Computed values

| crystal | symmetry | method | result |
|---|---|---|---|
| La<sub>8</sub>O<sub>48</sub>Sb<sub>8</sub>TcTi<sub>7</sub> | P312 | DFT-r2SCAN | unit cell volume (Z = 1) 984.2 Å³ |
| Bi-I | - | MACE-MPA-0 (machine-learned potential) | unit cell volume (hexagonal axes) 221.8 Å³; number of atoms in the cell 6 |
| PdSbTi<sub>6</sub> | Pm-3 | PET-OMat-S (machine-learned potential) | unit-cell volume 135.5 Å³; number of formula units Z 1 |
| Pb<sub>3</sub>SSe<sub>2</sub> | Immm | PET-OMAD-S (machine-learned potential) | cell volume V (12 atoms) 330.3 Å³; volume per atom 27.52 Å³ |
| Al<sub>4</sub>CoIrNi<sub>2</sub> | Fmmm | PET-OMat-S (machine-learned potential) | volume of the unit cell 797.9 Å³; number of formula units Z 8 |
| S<sub>8</sub>TiV<sub>2</sub>W | Pmm2 | HSE06+D3(BJ) | volume of the unit cell 201.0 Å³; number of formula units Z 1 |
| Au<sub>2</sub>InSn | P-6m2 | DFT (LDA) | unit cell volume 86.05 Å³; number of formula units Z 1; volume per atom 21.51 Å³ |
| ordered CsSn<sub>0.5</sub>Ge<sub>0.5</sub>FBr<sub>2</sub> | Pm | r2SCAN+SOC | unit-cell volume (10 atoms) 310.6 Å³ |